Simulation summary

[HSE06] Zr₂Al₂O₇ glass, Co interstitial (Coᵢ) (remark: this method missed its lab check; a learned potential made the glass): standard deviation over sites of the vertical level above valence band (charge +3 to +2) = 0.86 eV, standard deviation over sites of the vertical level above valence band (charge +2 to +1) = 0.40 eV, standard deviation over sites of the vertical level above valence band (charge +1 to +2) = 0.29 eV, standard deviation over sites of the vertical level above valence band (charge 0 to +1) = 0.28 eV
[HSE06] amorphous Ta2O5, C on O's site (remark: this method missed its lab check; a learned potential made the glass): standard deviation over sites of the vertical level above valence band (charge +1 to +2) = 0.31 eV, standard deviation over sites of the vertical level above valence band (charge +1 to 0) = 0.29 eV, standard deviation over sites of the vertical level above valence band (charge 0 to +1) = 0.74 eV, standard deviation over sites of the vertical level above valence band (charge -1 to 0) = 0.54 eV, standard deviation over sites of the vertical level above valence band (charge -1 to -2) = 0.21 eV, standard deviation over sites of the vertical level above valence band (charge -2 to -1) = 0.44 eV
[HSE06] Al₂HfO₅ glass, O-site C (CO) (remark: this method missed its lab check; a learned potential made the glass): standard deviation over sites of the vertical level above valence band (charge -2 to -1) = 0.83 eV